Computed values

r²SCAN+rVV10 predicts that RbKTi4W10Bi2 in P4mm has a total magnetic moment of 0.00 μB per formula unit.